r2SCAN+rVV10 predicts that USbSe4 (C2/m) has a volume of the conventional unit cell of 352.4 Å³, a number of formula units Z of 2 and a volume per atom of 29.37 Å³.
DFT-r2SCAN predicts that Ru2Pr5O12 (C2/m, monoclinic) has a volume of the conventional unit cell (Z = 2) of 566.2 Å³.
r2SCAN+rVV10 predicts that CrRbF6 (R-3, rhombohedral) has a volume of the conventional unit cell (hexagonal axes) of 340.7 Å³ and a number of atoms in the cell of 24.
DFT-r2SCAN gives GaCuPdTi (F-43m, cubic) a volume of the conventional unit cell of 226.6 Å³ and a number of atoms in the cell of 16.
DFT-r2SCAN gives IrV6Ge (Pm-3, cubic) a volume of the conventional unit cell of 107.0 Å³ and a number of atoms in the cell of 8.
MACE-MPA-0 (machine-learned potential) predicts that TaSc2LuO7 (C2221, orthorhombic) has a volume of the conventional unit cell (44 atoms) of 527.9 Å³ and a volume per atom of 12.00 Å³.
DFT-HSE06 gives HgKCsO2 (I4mm, tetragonal) a volume of the conventional unit cell (Z = 2) of 260.6 Å³ and a volume per atom of 26.06 Å³.
DFT-PBEsol gives Mn2CoPtNi12 (I4/mmm) a volume of the conventional unit cell (Z = 2) of 350.9 Å³.
DFT-r2SCAN gives B5P3N2 (R3m, rhombohedral) a volume of the conventional unit cell (hexagonal axes, Z = 3) of 281.9 Å³.
DFT (LDA) gives HgZnSe2 (P3m1) a volume of the conventional unit cell of 99.21 Å³ and a number of formula units Z of 1.
PBEsol+D3(BJ) predicts that ordered Zn0.5Cd0.5O (P4/mmm, tetragonal) has a volume of the conventional unit cell of 45.43 Å³ and a number of atoms in the cell of 4.
HSEsol gives thallium bismuth selenide (R-3m, rhombohedral) a volume of the conventional unit cell (hexagonal axes) of 347.5 Å³, a number of formula units Z of 3 and a volume per atom of 28.96 Å³.
MACE-MPA-0 (machine-learned potential) predicts that Sn3Ge5 (P-43m, cubic) has a volume of the conventional unit cell of 219.0 Å³, a number of formula units Z of 1 and a volume per atom of 27.38 Å³.
DFT-r2SCAN predicts that Eu3ThAl8 (R3m) has a volume of the conventional unit cell (hexagonal axes, 36 atoms) of 775.1 Å³.
DFT-r2SCAN predicts that BaYNO (P4/mmm) has a volume of the conventional unit cell of 72.40 Å³ and a number of formula units Z of 1.
HSEsol predicts that iridium monoboride (P-6m2, hexagonal) has a volume of the conventional unit cell of 20.91 Å³ and a number of atoms in the cell of 2.
DFT-PBEsol gives PdAg3PtNb (C2/m, monoclinic) a volume of the conventional unit cell (24 atoms) of 383.5 Å³.
DFT-PBEsol gives B5PAs2Sb2 (I-4m2, tetragonal) a volume of the conventional unit cell of 296.0 Å³ and a number of formula units Z of 2.
DFT-PBE gives FeCrNb (Cm, monoclinic) a volume of the conventional unit cell (24 atoms) of 324.2 Å³.
r2SCAN+SOC gives Ag4PtPdY6 (I4/mmm, tetragonal) a volume of the conventional unit cell (Z = 2) of 549.3 Å³ and a volume per atom of 22.89 Å³.
r2SCAN+rVV10 gives La2YBi3 (Immm) a volume of the conventional unit cell (12 atoms) of 415.7 Å³.
DFT-PBEsol predicts that TaSb2 (C2/m) has a volume of the conventional unit cell (12 atoms) of 265.8 Å³.
DFT-r2SCAN predicts that CdI2-type rhodium ditelluride has a volume of the conventional unit cell (3 atoms) of 74.16 Å³ and a volume per atom of 24.72 Å³.
PET-MAD-S 1.6+D3(BJ) (machine-learned potential) gives CaAt2 (P-3m1) a volume of the conventional unit cell of 125.8 Å³ and a number of atoms in the cell of 3.